DFT results

* NaSrSb in P4/nmm: r²SCAN cell volume 194.0 Å³, number of formula units Z 2, volume per atom 32.34 Å³
* B1 Cr2 O6 V1 in P-1: r²SCAN unit cell volume 371.6 Å³, number of atoms in the cell 40
* CoNiZnGa in F-43m: r²SCAN conventional cell volume (Z = 4) 188.5 Å³, volume per atom 11.78 Å³
* Ca6 K1 O8 in P2₁/c: r²SCAN unit-cell volume (60 atoms) 843.0 Å³
* Al1 La3 Pd6 Zn2 in P-3m1: r²SCAN cell volume (12 atoms) 248.9 Å³
* K1 La1 O2 in R-3m: PET-OMAD-S (machine-learned potential) volume of the unit cell (hexagonal axes, Z = 3) 215.7 Å³
* TiAl2 in I41/amd: r²SCAN unit cell volume 376.6 Å³, number of atoms in the cell 24
* K2ScInSe4 in P2/m: r2SCAN+rVV10 unit cell volume (Z = 1) 212.2 Å³
* Cu3 Hf1 S4 in P-43m: LDA conventional cell volume (Z = 1) 155.2 Å³
* Al1 C4 Nb2 Ti1 in C2/m: PET-OMat-S (machine-learned potential) volume of the conventional unit cell (Z = 2) 172.0 Å³
* Bi2 O2 Se1 in I4/mmm: r2SCAN+rVV10 volume of the unit cell (Z = 2) 184.0 Å³, volume per atom 18.40 Å³
* Ag2 Co2 Cu1 Rh1 in C2/m: PET-OMat-S (machine-learned potential) volume of the unit cell (Z = 4) 339.5 Å³, volume per atom 14.15 Å³
* Al3 As1 P1 Sb1 in P3m1: LDA unit cell volume (12 atoms) 281.4 Å³
* Ga4 S1 Se3 in P3m1: MACE-MPA-0+D3(BJ) (machine-learned potential) cell volume V 191.5 Å³, number of atoms in the cell 8, volume per atom 23.94 Å³
* Ge2 Pd3 Sc1 in C2/m: r²SCAN conventional cell volume 603.0 Å³, number of formula units Z 6
* CsK2Br3 in P-3m1: PET-MAD-S 1.6+D3(BJ) (machine-learned potential) unit-cell volume 232.6 Å³, number of formula units Z 1
* alpha-WC: r²SCAN volume of the conventional unit cell (Z = 1) 20.82 Å³, volume per atom 10.41 Å³
* C1 Hf1 In1 Sc2 in P4/mmm: HISS+SOC volume of the unit cell (Z = 1) 91.51 Å³
* As2 Ni4 Ti1 in P4₂/mnm: r²SCAN unit cell volume 177.0 Å³, number of atoms in the cell 14
* ω-Nb in P6/mmm: PET-OMat-S (machine-learned potential) volume of the conventional unit cell (3 atoms) 56.13 Å³
* N3 Sc2 Y1 in Pmmm: PET-OMat-S (machine-learned potential) unit-cell volume 151.8 Å³, number of formula units Z 2
* 8H-ZnS in P63mc: PBEsol conventional cell volume (16 atoms) 307.6 Å³
* In1 Sb1 in P2₁/m: PET-OMat-S (machine-learned potential) volume of the unit cell (4 atoms) 113.8 Å³, volume per atom 28.45 Å³
* C5H5AlBr3N in P21/c: r2SCAN+rVV10 unit cell volume (60 atoms) 955.8 Å³
* As1 N3 Zn2 in Imm2: r²SCAN unit cell volume 137.6 Å³, number of atoms in the cell 12
* CaSi2 in I41/amd: r²SCAN cell volume V (Z = 4) 245.8 Å³, volume per atom 20.49 Å³
* TiPt2 in Cmmm: EAM (force field) unit cell volume 188.0 Å³, number of atoms in the cell 12
* NbMoSe4 in Cm: rev-vdW-DF2 cell volume V 250.4 Å³, number of formula units Z 2
* Mo1 Ta6 in C2/m: PBEsol volume of the unit cell 241.9 Å³, number of atoms in the cell 14
* AlB2-type YbB₂: r²SCAN unit cell volume (3 atoms) 34.68 Å³
* Mo1 O6 W1 in P4/mmm: PET-MAD-S 1.6 (machine-learned potential) volume of the conventional unit cell (8 atoms) 109.2 Å³
* O2 Pd1 Rb4 in R-3m: r2SCAN+rVV10 cell volume V (hexagonal axes) 501.9 Å³, number of formula units Z 3